| compound | symmetry | method | result |
|---|---|---|---|
| MgSiO3 | R32 | GGA-PBEsol | cell volume (hexagonal axes) 261.5 Å³; number of atoms in the cell 30 |
| silver platinum oxide (AgPt3O6) | Cmmm | r²SCAN | cell volume (Z = 2) 233.8 Å³ |
| Si5C3 | P-43m | GGA-PBEsol | cell volume 99.87 Å³; number of atoms in the cell 8 |
| ErH2(BH4) | I4/mmm | r2SCAN+rVV10 | cell volume 281.0 Å³; number of atoms in the cell 32; volume per atom 8.780 Å³ |
| Sc6SiSe3S2 | C2/m | r²SCAN | cell volume 469.5 Å³; number of atoms in the cell 24 |
| lead telluride (PbTe) | Cmcm | GFN1-xTB (tight binding) | cell volume 240.6 Å³; number of atoms in the cell 8 |
| lanthanum bismuth oxide (LaBiO4) | I41/a | MS-B86bl | cell volume 369.1 Å³; number of atoms in the cell 24 |
| tungsten molybdenum chromium carbide (WMoCrC3) | P-6 | HISS | cell volume (6 atoms) 56.23 Å³ |
| silver copper gallium oxide (Ag2Cu2Ga6O9) | P21/m | r²SCAN | cell volume 881.6 Å³; number of atoms in the cell 76; volume per atom 11.60 Å³ |
| scandium titanium chloride (ScTi6Cl14) | P1 | r2SCAN+U+rVV10 | cell volume 478.0 Å³; number of atoms in the cell 21 |
| La-Ga compound La3Ga2 | I4/mmm | r2SCAN+SOC | cell volume 283.9 Å³; number of atoms in the cell 10 |
| Ba4As3 | I-43d | PET-OMat-S (machine-learned potential) | cell volume (28 atoms) 1021 Å³ |
| bismuth ruthenium oxide (Bi2Ru2O7) | Fd-3m | GGA-PBEsol | cell volume (88 atoms) 1076 Å³ |
| SrAlH4I | P-1 | r²SCAN | cell volume (Z = 2) 287.8 Å³ |
| scandium oxide (ScO3) | Cmcm | BLYP | cell volume (16 atoms) 168.4 Å³; volume per atom 10.53 Å³ |
| Pd5GeTe2 | I4/mmm | r2SCAN+rVV10 | cell volume (Z = 2) 304.0 Å³ |